{"formula": "Sr5Pb3", "sg": "I4/mcm", "xc": "DFT (r2SCAN)", "net moment per formula unit [μB]": 0.00}
{"formula": "ScNi4P3", "sg": "P4/mmm, No. 123", "xc": "DFT (r2SCAN)", "net moment per formula unit [μB]": 0.00}
{"formula": "La6CuGa5", "sg": "Cmmm, No. 65", "xc": "DFT (r2SCAN)", "net moment per formula unit [μB]": 0.00}
{"formula": "Ru2Ir2Cu", "sg": "P-3m1, No. 164", "xc": "DFT (r2SCAN)", "net moment per formula unit [μB]": 0.00}
{"formula": "NbRuB2", "sg": "Pmc21, No. 26", "xc": "DFT-PBEsol", "net moment per formula unit [μB]": 0.00}
{"formula": "LiMnAlF7", "sg": "Cc, No. 9", "xc": "r2SCAN+U", "remark": "the magnetic order is undecided", "net moment per formula unit [μB]": 4.0}
{"formula": "K2U3O8(IO3)4", "sg": "P-1, No. 2", "xc": "DFT (r2SCAN)", "net moment per formula unit [μB]": 0.00}
{"formula": "Co2NiZnN", "sg": "P4/mmm, No. 123", "xc": "WC", "net moment per formula unit [μB]": 1.86}
{"formula": "TiNiSi-type MnCoSi", "xc": "DFT-PBEsol", "net moment per formula unit [μB]": 3.25}
{"formula": "FeCo3PtNi3", "sg": "P4mm, No. 99", "xc": "DFT (r2SCAN)", "remark": "another spin order may be lower", "net moment per formula unit [μB]": 11.39}
{"formula": "Tl2LaICl4", "sg": "P4/mmm, No. 123", "xc": "DFT-PBEsol", "net moment per formula unit [μB]": 0.00}
{"formula": "Ni8CuAg", "sg": "P4/m, No. 83", "xc": "DFT-PBEsol", "remark": "another spin order may be lower", "net moment per formula unit [μB]": 4.29}